Crystal, Symmetry, Method, Remark, Formation energy per atom [eV atom⁻¹]
Li2Pd3Al, P-3m1, r2SCAN meta-GGA, -, -0.7
YCu2As2, P-3m1, r2SCAN meta-GGA, -, -0.7
Cs2Si(OH)6, R-3, r2SCAN meta-GGA, -, -1.6
Ga5AlSn, P4/mmm, r2SCAN meta-GGA, -, 0.1
Sr5Ag, P4/mmm, r2SCAN+SOC, doubtful: it includes the strain energy of another functional's geometry, -0.1
Ba3Ni17Ga10, R-3m, r2SCAN meta-GGA, -, -0.3
Rb2Gd2Te3S, P3m1, r2SCAN+rVV10, -, -1.7
LaMnAuGe2, I-4m2, r2SCAN meta-GGA, -, -0.7